Computed values

According to PBEsol, the point defect Zr$_\text{Mn}$ in MnGaGe (P4/nmm) (1 in every 8 substituted) has a substitution energy of 0.1 eV.